r²SCAN+rVV10 with HSE06 band edges predicts that a Zn antisite on the Te site in ZnBeTe2 [No. 31] (Wyckoff position 2a (0, 0.86, 0.23)) has an ε(2−/−) − E_v of 1.77 eV and an E_c − ε(2−/−) of 0.85 eV.
PBEsol gives AgNiIn2 [P-6m2] an elastic stiffness c33 of 168.6 GPa, an elastic stiffness c44 of 33.17 GPa, a highest Γ-point phonon frequency of the simulation cell of 220.8 1/cm, a Poisson's ratio (Voigt–Reuss–Hill average) of 0.400, a polycrystalline longitudinal elastic wave velocity v_l of 3.562 km s⁻¹ and a transverse wave speed c_T in a polycrystalline solid of 1.454 km s⁻¹.
PBEsol predicts that Ag2HgGeS2Se2 [No. 42] has a formation enthalpy of -0.20 eV/atom.
r2SCAN predicts that PdNi6 [No. 12] has a mean density of states in a window of roughly ±0.2 eV centred on E_F of 1.278 states/eV per atom, a near-E_F spin polarization of -77.81 % and a maximum local spin moment of 0.789 μ_B.
r²SCAN+rVV10 gives Rb4NaPa3Te8 [No. 166] a magnetic moment of 0.00 μB/atom.
r²SCAN+rVV10 gives LiAl2(OH)6Cl [P63/mcm] a formation enthalpy of -1.96 eV/atom.
r²SCAN with HSE06 band edges predicts that Ta at the W position in silver ditungstate [No. 2] (Wyck. 2i, x/a = 0.23, y/b = 0.79, z/c = 0.05) (remark: further charges may be stable) has an unpaired-electron count n_unp at a net charge of 0 of 1 and an unpaired-electron count n_unp at a net charge of -1 of 0.00.
r2SCAN predicts that YSc2Fe9 [No. 166] has a plasma energy of 3.15 eV, a root mean square (RMS) electron velocity on the Fermi surface of 3.06 ×10⁵ m/s, a bulk resistivity × electron mean free path of 18.9 ×10⁻¹⁶ Ω m², a minimum plasma frequency of 2.87 eV, a largest principal plasma frequency of 3.28 eV and a ρλ product along the best axis of 17.6 ×10⁻¹⁶ Ω m².
HSE06 gives CdIn4Sb4S [R3m] a calculated E_g (direct) of 0.24 eV and a calculated electronic band gap E_g with SOC included of 0.00 eV.
r2SCAN predicts that Ag2In2Bi [P4/mbm] has an average Bader volume of Ag of 21.1 Å3, an average Bader volume of In of 22.2 Å3 and an average Bader volume of Bi of 30.3 Å3.
r2SCAN gives the (100) surface of TaW7 [P4/mmm] a surface energy per unit area of 3.47 J m-2.
r²SCAN+rVV10 predicts that the (111) surface of Ni6In2C [Fm-3m] (8.6 Å film) has a surface energy per unit area of 1.73 J m-2.